Simulation summary

- Cs2KCr3Te6 (C2/m): WC (remark: doubtful: it includes the strain energy of another functional's geometry) mixing enthalpy with respect to R-3m CsCrTe2 and R-3m KCrTe2 6.742 meV per atom